Calculated properties

crystal	space group	method	remark	result
tetragonal ordered Mg0.5Hg0.5SnAs2	I-4	r2SCAN+rVV10 with HSE06 band edges	-	Fermi-level limit for hole doping measured upward from the top of the valence band 0.30 eV; n-type doping limit below the CBM -0.64 eV
tetragonal CuInGeSe4	I-4	r2SCAN+rVV10 with HSE06 band edges	-	Fermi-level limit for hole doping measured upward from the top of the valence band 0.22 eV; n-type doping limit below the CBM 0.70 eV
monoclinic BiSnBS4	P21	r2SCAN+rVV10 with HSE06 band edges	-	Fermi-level limit for hole doping measured upward from the top of the valence band 0.66 eV; n-type doping limit below the CBM 0.91 eV
orthorhombic MgHg2S3	Cmc21	r2SCAN+rVV10 with HSE06 band edges	only lower bounds	Fermi-level limit for hole doping measured upward from the top of the valence band 0.21 eV; n-type doping limit below the CBM -0.29 eV
AgCdAlTe3	Cm	r2SCAN+rVV10 with HSE06 band edges	-	Fermi-level limit for hole doping measured upward from the top of the valence band 0.02 eV; n-type doping limit below the CBM 0.60 eV
orthorhombic La2NBr2F	Ibam	r2SCAN with HSE06 band edges	-	Fermi-level limit for hole doping measured upward from the top of the valence band 1.62 eV; n-type doping limit below the CBM -0.13 eV
orthorhombic KAuS5	Ibam	r2SCAN with HSE06 band edges	-	Fermi-level limit for hole doping measured upward from the top of the valence band 0.09 eV
rhombohedral ordered GeTe0.5Se0.5	R3m	r2SCAN+rVV10 with HSE06 band edges	-	Fermi-level limit for hole doping measured upward from the top of the valence band -0.79 eV; n-type doping limit below the CBM 0.43 eV
triclinic RuP3	P-1	r2SCAN with HSE06 band edges	-	Fermi-level limit for hole doping measured upward from the top of the valence band -0.32 eV; n-type doping limit below the CBM -0.67 eV